Q: What does PBE give for Hf3Ta3Ge2Si (No. 129)?
A: The total magnetic moment is 0.00 μB/formula unit.

Task: estimate the r2SCAN result for iridium vanadium oxide (IrVO4) (No. 113).
Answer: total spin moment 0.00 μB/formula unit

Task: estimate the r2SCAN result for EuCO3 (Pmmn).
Answer: net magnetic moment 7.0 μB/formula unit

Task: estimate the r2SCAN result for lithium bismuthate (LiBiO3) (No. 148).
Answer: net magnetic moment 0.00 μB/formula unit

Task: estimate the PBEsol result for lithium iron fluoride (LiFeF4) (No. 65) (remark: not the ground state).
Answer: net moment per formula unit 5.00 μB

Q: What does r2SCAN give for TaCoNiGa (F-43m)?
A: The total spin moment is 0.00 μB/formula unit.

Task: estimate the r2SCAN result for Ti4C3 (Cmmm).
Answer: total magnetic moment 0.00 μB per formula unit

Task: estimate the r2SCAN result for BaGdTe2 (P63/mmc) (remark: the magnetic order is undecided).
Answer: M_tot 0.00 μB per formula unit

Q: What does PBE give for MnRhIrSi (R-3m)?
A: The magnetic moment is 4.77 μB per formula unit.

Q: What does r2SCAN+rVV10 give for Hf3InC2 MAX phase?
A: The total magnetization per formula unit is 0.00 μ_B.

Q: What does rev-vdW-DF2 give for sodium lithium manganese telluride (NaLiMn3Te4) (No. 8) (remark: another spin order may be lower)?
A: The total magnetic moment is 14.42 μB/formula unit.

Q: What does r2SCAN+rVV10 give for intermetallic FeCo4Pd6Cu (No. 25) (remark: another spin order may be lower)?
A: The total spin moment is 13.47 μB per formula unit.

Q: What does PBEsol give for intermetallic Co4PdNi (No. 187) (remark: another spin order may be lower)?
A: The magnetic moment per formula unit is 7.79 μB.

Q: What does PBE give for strontium lanthanum rhenium carbide (SrLaReC2) (No. 62)?
A: The M_tot is 0.00 μB per formula unit.

Task: estimate the r2SCAN result for Ca4MnCu5Ni2As8 (No. 121) (remark: another spin order may be lower).
Answer: total magnetization per formula unit 2.67 μ_B

Task: estimate the r2SCAN+rVV10 result for bismuth gallium selenide (Bi2GaSe4) (No. 166) (remark: the magnetic order is undecided).
Answer: magnetic moment 0.00 μB per formula unit

Q: What does r2SCAN give for potassium tetrabromopalladate(II) (K2PdBr4) (No. 123)?
A: The total spin moment per formula unit is 0.00 μB.

Task: estimate the r2SCAN result for MgB2C2 (No. 58).
Answer: net magnetic moment 0.00 μB/formula unit

Task: estimate the r2SCAN result for intermetallic Hf2CoIn (No. 225).
Answer: magnetic moment 0.00 μB per formula unit

Task: estimate the r2SCAN0 result for KEuGeS4 (No. 4).
Answer: total spin moment 6.00 μB/formula unit

Task: estimate the r2SCAN result for Mn2PtAl (I-4m2).
Answer: net magnetic moment 0.00 μB per formula unit

Q: What does PBE give for L10 NiPt (P4/mmm)?
A: The magnetic moment is 1.07 μB/formula unit.

Q: What does PBE+U give for CaCrBO4 (Ccc2) (remark: another spin order may be lower)?
A: The M_tot is 3.00 μB per formula unit.

Q: What does r2SCAN give for barium manganese copper arsenide (BaMnCuAs2) (No. 119)?
A: The total spin moment per formula unit is 4.0 μB.

Task: estimate the BEEF-vdW result for europium zinc phosphide (EuZn2P2) (No. 164).
Answer: magnetic moment per formula unit 7.0 μB

Q: What does r2SCAN give for RhHf7V7W5O48 (No. 1)?
A: The magnetic moment is 0.00 μB/formula unit.

Q: What does r2SCAN give for zinc molybdenum oxide (Zn2Mo3O8) (No. 156)?
A: The net magnetic moment is 0.00 μB per formula unit.

Task: estimate the r2SCAN result for ThMg3 (P63/mmc).
Answer: net magnetic moment 0.00 μB per formula unit

Task: estimate the HSE06+D3 result for sodium lead sulfide (Na2Pb3S4) (No. 12).
Answer: M_tot 0.00 μB per formula unit

Task: estimate the HSE06 result for hafnium titanium vanadium oxide (HfTiV2O8) (No. 35) (remark: another spin order may be lower).
Answer: magnetic moment 2.00 μB per formula unit

Task: estimate the r2SCAN result for boron phosphide (BP) (No. 164).
Answer: magnetic moment 0.00 μB per formula unit

Q: What does r2SCAN give for intermetallic ScHfCu (No. 129)?
A: The total magnetization per formula unit is 0.82 μ_B.